First-principles data

Q: What does r2SCAN+rVV10 give for PtO$_2$ [R$\bar{3}$m]?
A: The unit-cell volume (hexagonal axes, Z = 3) is 121.4 Å³ and the volume per atom is 13.49 Å³.

Q: What does HSE06 give for NbAlMg$_2$O$_6$ [Fm$\bar{3}$m]?
A: The unit cell volume (40 atoms) is 429.1 Å³.

Q: What does r²SCAN give for NiI [Fm$\bar{3}$m]?
A: The unit cell volume is 161.0 Å³ and the number of atoms in the cell is 8.

Task: estimate the r2SCAN+rVV10 result for Rb2Ni3As4 [Fmmm].
Answer: unit cell volume 1017 Å³ and number of atoms in the cell 36